Computed values

Task: estimate the r2SCAN result for Hf4Ni3Al16 [P4/mmm].
Answer: width of hyperbolic range 0.00 eV and mean interband ε2 from 800 to 2500 nm 45

Q: What does r2SCAN give for Mo3TaTi2 [Cmmm]?
A: The width of hyperbolic range is 0.00 eV and the mean interband ε2 from 800 to 2500 nm is 31.

Q: What does r2SCAN give for AlAu8Sc2 [Immm]?
A: The width of hyperbolic range is 0.00 eV and the mean interband ε2 from 800 to 2500 nm is 38.

Q: What does r2SCAN give for Ga7Ag2Ca3 [R-3m]?
A: The width of hyperbolic range is 0.00 eV and the mean interband ε2 from 800 to 2500 nm is 44.

Task: estimate the r2SCAN result for Ga4Pd2Mg [P42/mnm].
Answer: width of hyperbolic range 0.00 eV and mean interband ε2 from 800 to 2500 nm 42

Q: What does r2SCAN give for Al4Pd2Sr3 [C2/m]?
A: The width of hyperbolic range is 0.00 eV and the mean interband ε2 from 800 to 2500 nm is 35.

Q: What does r2SCAN give for RhNiBaP2 [I-4m2]?
A: The width of hyperbolic range is 0.00 eV and the mean interband ε2 from 800 to 2500 nm is 19.

Q: What does r2SCAN give for Ga2Pt2Ba3 [Immm]?
A: The width of hyperbolic range is 0.00 eV and the mean interband ε2 from 800 to 2500 nm is 24.

Q: What does r2SCAN give for Pt3Sr2Ge5 [Ibam]?
A: The width of hyperbolic range is 0.00 eV and the mean interband ε2 from 800 to 2500 nm is 38.

Task: estimate the r2SCAN result for TaNi2Zn [P4/mmm].
Answer: width of hyperbolic range 0.00 eV and mean interband ε2 from 800 to 2500 nm 39

Q: What does r²SCAN+rVV10 give for Sr2Pd2Sb3 [Cmcm]?
A: The width of hyperbolic range is 0.00 eV and the mean interband ε2 from 800 to 2500 nm is 25.

Q: What does r2SCAN give for Ru2NbY2 [Immm]?
A: The width of hyperbolic range is 0.00 eV and the mean interband ε2 from 800 to 2500 nm is 41.

Q: What does r2SCAN give for IrNiMg4La2 [Amm2]?
A: The width of hyperbolic range is 0.00 eV and the mean interband ε2 from 800 to 2500 nm is 34.

Q: What does r2SCAN give for Al2Pt4ScY [P-6m2]?
A: The width of hyperbolic range is 0.00 eV and the mean interband ε2 from 800 to 2500 nm is 35.

Task: estimate the r2SCAN result for HfTiPd [P4/nmm].
Answer: width of hyperbolic range 0.00 eV and mean interband ε2 from 800 to 2500 nm 36

Task: estimate the r2SCAN result for ZnCuTa2 [P4mm].
Answer: width of hyperbolic range 0.00 eV and mean interband ε2 from 800 to 2500 nm 33

Task: estimate the r2SCAN result for Ag2Pt7La3 [R-3m].
Answer: width of hyperbolic range 0.00 eV and mean interband ε2 from 800 to 2500 nm 44

Q: What does r2SCAN give for CuRu2Y4 [R-3m]?
A: The width of hyperbolic range is 0.00 eV and the mean interband ε2 from 800 to 2500 nm is 38.

Task: estimate the r2SCAN result for BaNiRuAs2 [I-4m2].
Answer: width of hyperbolic range 0.00 eV and mean interband ε2 from 800 to 2500 nm 19

Task: estimate the r2SCAN result for Al3CuPt4Sr2 [P-4m2].
Answer: width of hyperbolic range 0.00 eV and mean interband ε2 from 800 to 2500 nm 39

Q: What does r²SCAN+U+rVV10 give for VO2Te [C2/m]?
A: The width of hyperbolic range is 2.97 eV and the mean interband ε2 from 800 to 2500 nm is 2.4.

Task: estimate the r²SCAN+rVV10 result for Bi4PtPdBa2 [Amm2].
Answer: width of hyperbolic range 0.00 eV and mean interband ε2 from 800 to 2500 nm 27

Task: estimate the r2SCAN result for BaNi2SbAs [I4mm].
Answer: width of hyperbolic range 0.00 eV and mean interband ε2 from 800 to 2500 nm 18

Task: estimate the r2SCAN result for RhNi3Ca2 [R-3m].
Answer: width of hyperbolic range 0.00 eV and mean interband ε2 from 800 to 2500 nm 48